crystal	symmetry	functional	result
PtB	P-3m1	r²SCAN	volume of the conventional unit cell (4 atoms) 46.45 Å³
Cs₂CuVS₄	#70	r2SCAN+rVV10	cell volume V (64 atoms) 1828 Å³
2H delafossite YCuO₂	-	r2SCAN+rVV10	conventional cell volume 121.4 Å³; number of formula units Z 2; volume per atom 15.17 Å³
Cu₇Ag	#225	r²SCAN	unit-cell volume (32 atoms) 391.6 Å³